Computed values

r²SCAN run on La3Pt2Zn2Si4 (Immm, orthorhombic) finished: volume-normalised absorption cross-section of a small spherical particle in water over 400–700 nm = 14 μm²/μm³, volume-normalised absorption cross-section of a small spherical particle in water over 700–1350 nm = 7.0 μm²/μm³
r²SCAN run on Pt2AuZn2 (P4/mbm, tetragonal) finished: volume-normalised absorption cross-section of a small spherical particle in water over 400–700 nm = 21 μm²/μm³, volume-normalised absorption cross-section of a small spherical particle in water over 700–1350 nm = 4.6 μm²/μm³
r²SCAN run on HfTaCr4 (F-43m) finished: volume-normalised absorption cross-section of a small spherical particle in water over 400–700 nm = 8.5 μm²/μm³, volume-normalised absorption cross-section of a small spherical particle in water over 700–1350 nm = 2.2 μm²/μm³
r²SCAN run on Y3Rh4Ge4 (Immm) finished: volume-normalised absorption cross-section of a small spherical particle in water over 400–700 nm = 16 μm²/μm³, volume-normalised absorption cross-section of a small spherical particle in water over 700–1350 nm = 5.2 μm²/μm³
r²SCAN run on CaY3Ag2 (Pmc21, orthorhombic) finished: volume-normalised absorption cross-section of a small spherical particle in water over 400–700 nm = 25 μm²/μm³, volume-normalised absorption cross-section of a small spherical particle in water over 700–1350 nm = 7.0 μm²/μm³
r²SCAN run on LaRh4As3 (P4/mmm, tetragonal) finished: volume-normalised absorption cross-section of a small spherical particle in water over 400–700 nm = 19 μm²/μm³, volume-normalised absorption cross-section of a small spherical particle in water over 700–1350 nm = 4.5 μm²/μm³
r²SCAN run on FeRhPd2 (P4mm, tetragonal) finished: volume-normalised absorption cross-section of a small spherical particle in water over 400–700 nm = 13 μm²/μm³, volume-normalised absorption cross-section of a small spherical particle in water over 700–1350 nm = 3.5 μm²/μm³
r²SCAN run on LaIn3 (I4/mmm, tetragonal) finished: volume-normalised absorption cross-section of a small spherical particle in water over 400–700 nm = 17 μm²/μm³, volume-normalised absorption cross-section of a small spherical particle in water over 700–1350 nm = 3.5 μm²/μm³
r²SCAN run on HfIrPdAl (F-43m) finished: volume-normalised absorption cross-section of a small spherical particle in water over 400–700 nm = 17 μm²/μm³, volume-normalised absorption cross-section of a small spherical particle in water over 700–1350 nm = 8.9 μm²/μm³
r²SCAN run on PdPtBi (C2/m, monoclinic) finished: volume-normalised absorption cross-section of a small spherical particle in water over 400–700 nm = 18 μm²/μm³, volume-normalised absorption cross-section of a small spherical particle in water over 700–1350 nm = 4.2 μm²/μm³
r²SCAN run on TbB12 (Fm-3m, cubic) finished: volume-normalised absorption cross-section of a small spherical particle in water over 400–700 nm = 11 μm²/μm³, volume-normalised absorption cross-section of a small spherical particle in water over 700–1350 nm = 17 μm²/μm³
r²SCAN run on Ca2Ir4ZnSi3 (P-4m2) finished: volume-normalised absorption cross-section of a small spherical particle in water over 400–700 nm = 17 μm²/μm³, volume-normalised absorption cross-section of a small spherical particle in water over 700–1350 nm = 5.1 μm²/μm³